* orthorhombic MgCrO4 [Cmcm, #63], lithium substitutional on magnesium, chemical potentials set by the host's decomposition products: r2SCAN with HSE06 band edges (remark: further charges may be stable) formation energy in the +1 charge state with the Fermi level at the valence band maximum 2.58 eV, formation energy in the 0 charge state with the Fermi level at the valence band maximum 2.45 eV, formation energy in the -1 charge state with the Fermi level at the valence band maximum 3.38 eV
* orthorhombic NaRhZrO4 [Imma, #74], sodium on the rhodium site, under the most favorable growth conditions for the defect: r2SCAN with HSE06 band edges (remark: further charges may be stable) formation energy in the -1 charge state with the Fermi level at the valence band maximum 1.42 eV, formation energy in the -2 charge state with the Fermi level at the valence band maximum 2.30 eV
* hexagonal HfS2 [P6_3/mmc, #194], hydrogen at an interstitial site, under the most favorable growth conditions for the defect: r2SCAN+rVV10 with HSE06 band edges formation energy in the +1 charge state with the Fermi level at the valence band maximum -0.21 eV, formation energy in the 0 charge state with the Fermi level at the valence band maximum 1.64 eV, formation energy in the -1 charge state with the Fermi level at the valence band maximum 3.52 eV
* Y2ScInS6 [R3], In on Sc's site, in the growth that favours it most: r2SCAN with HSE06 band edges (remark: further charges may be stable) formation energy in the 0 charge state with the Fermi level at the valence band maximum 0.04 eV
* tetragonal Ga2GeTe [I-42d, #122], silicon substitutional on gallium, under the most favorable growth conditions for the defect: r2SCAN+rVV10 with HSE06 band edges formation energy in the +1 charge state with the Fermi level at the valence band maximum 0.60 eV, formation energy in the -1 charge state with the Fermi level at the valence band maximum 2.65 eV
* Li5ReO6 [C2/m], N on O's site, site 4i at 0.27 0 0.73, in the growth that favours it most: r2SCAN with HSE06 band edges formation energy in the +3 charge state with the Fermi level at the valence band maximum -2.98 eV, formation energy in the +2 charge state with the Fermi level at the valence band maximum -1.21 eV, formation energy in the 0 charge state with the Fermi level at the valence band maximum 2.86 eV, formation energy in the -1 charge state with the Fermi level at the valence band maximum 4.59 eV
* triclinic K5Na3Mo4O16 [P1, #1], interstitial sodium, under the most favorable growth conditions for the defect: r2SCAN with HSE06 band edges (remark: further charges may be stable) formation energy in the +1 charge state with the Fermi level at the valence band maximum -3.46 eV, formation energy in the 0 charge state with the Fermi level at the valence band maximum 0.54 eV
* monoclinic SnPO3F [P2_1/c, #14], interstitial oxygen, under the most favorable growth conditions for the defect: r2SCAN+rVV10 with HSE06 band edges (remark: further charges may be stable) formation energy in the 0 charge state with the Fermi level at the valence band maximum 1.34 eV, formation energy in the -1 charge state with the Fermi level at the valence band maximum 4.69 eV